Calculated properties

| Compound | Symmetry | Functional | Single-crystal elastic constant C46 [GPa] |
|---|---|---|---|
| HgBi2 | C2/c | r2SCAN+rVV10 | -0.6 |